Simulation summary

Within EAM (force field), tetragonal Mo-Ta-W compound MoTaW2 [P4mm] is found to have an atomic volume of 16.3 Å3/atom.